Simulation summary

DFT-r2SCAN run on orthorhombic VSeBr [Pmmn, orthorhombic] (remark: the magnetic order is undecided) finished: magnetic moment = 2.00 μB per formula unit
DFT-r2SCAN run on Ho(SH)S [P21/m] (remark: 4f moments left out) finished: total magnetic moment = 0.00 μB per formula unit
DFT-r2SCAN run on cubic Y-Mn-Rh compound YMnRh₂ [Fm-3m, cubic] finished: net magnetic moment = 4.7 μB/formula unit
OFR2 run on orthorhombic Ti-Co-Al compound Ti₂Co₃Al [Cmmm, orthorhombic] finished: total spin moment per formula unit = 2.00 μB